EuHP4O12 in P-1
functional: DFT (r2SCAN)
theoretical band gap: 0.81 eV

c-boron nitride, (111) biaxial strain, ε∥ = +2%, ε⊥ = 0
functional: DFT (LDA)
theoretical band gap: 4.35 eV
experiment: unstrained BN (zinc blende, F-43m): band gap 6.1 eV (indirect)